Crystal	Symmetry	System	Method	Remark	Energy relative to the Immm phase [meV atom⁻¹]
Pb2SnS3	Immm	started as Imm2	hybrid DFT (HSE06)	doubtful: the cell's symmetry or starting geometry may have kept it from a lower structure	0.00